First-principles data

C6H2B2Cl2S4 in No. 2
functional: rVV10
calculated band gap: 2.9 eV

Cl4 Ti1 in No. 14
functional: PBE+D3
calculated band gap: 3.3 eV

Ag1 Cu1 Rb2 Se4 Zn2 in No. 12, -2.4% uniaxial strain parallel to [100]
functional: SCAN+rVV10
calculated band gap: 2.0 eV

In3 Li3 Se4 Si1 Te4 in No. 7
functional: hybrid DFT (HSE06)
calculated band gap: 2.3 eV

Au2 Ba6 Rh1 S1 in No. 146
functional: DFT (r2SCAN)
calculated band gap: 0.0 eV

Hg1 S8 W4 in No. 38
functional: hybrid DFT (HSE06)
calculated band gap: 1.0 eV

C1 Hf4 O3 in No. 123, keeping the Hf4CN3 lattice
functional: DFT (LDA)
calculated band gap: 0.0 eV

Ca2 Cs2 S6 U1 in No. 12
functional: hybrid DFT (HSE06)
calculated band gap: 2.5 eV

EuTiO3 in Pm-3m
functional: DFT (r2SCAN)
calculated band gap: 0.0 eV

Y2BeO4 in Pnma
functional: DFT (r2SCAN)
calculated band gap: 4.7 eV

Bi1 N1 O1 Th2 in No. 156
functional: hybrid DFT (HSE06)
calculated band gap: 0.0 eV

Ag1 F4 Sc1 in No. 65
functional: hybrid DFT (HSE06)
calculated band gap: 4.6 eV

Ga9 Mg1 Zr2 in No. 123
functional: DFT (r2SCAN)
calculated band gap: 0.0 eV

C2 Mn5 in No. 15
functional: hybrid DFT (HSE06)
calculated band gap: 0.0 eV

Co1 Ni2 Rh1 Ru2 in No. 8, under 16 GPa
functional: hybrid DFT (HSE06)
remark: doubtful: the cell isn't fully relaxed
calculated band gap: 0.0 eV

Ca1 Cu1 O1 Te1 in No. 129
functional: DFT (r2SCAN)
calculated band gap: 0.0 eV

Cu1 Si3 Th2 in No. 187
functional: DFT (r2SCAN)
calculated band gap: 0.0 eV

As2 In2 Sr1 in No. 194
functional: hybrid DFT (HSE06)
calculated band gap: 0.2 eV

Nb11 Os1 in No. 71, under 3 GPa
functional: optPBE-vdW
calculated band gap: 0.0 eV

Ag1 Ga2 O6 V1 in No. 15
functional: hybrid DFT (HSE06)
calculated band gap: 3.7 eV

Al2 Ge2 O7 in No. 14
functional: hybrid DFT (HSE06)
calculated band gap: 5.5 eV

CuAu-I Ga0.5Al0.5As
functional: DD-RSH-CAM with spin-orbit coupling
calculated band gap: 1.9 eV

CuZnIn in F-43m
functional: hybrid DFT (HSE06)
calculated band gap: 0.0 eV

Ca1 Cu1 Mn1 Se3 in No. 11
functional: hybrid DFT (HSE06)
calculated band gap: 0.0 eV